Task: estimate the r2SCAN+U result for InTi2RuO5 in C2/m.
Answer: cell volume 421.9 Å³ and number of formula units Z 4

Q: What does PBEsol give for PbBiFeTiO6 in Imm2?
A: The cell volume (20 atoms) is 262.9 Å³.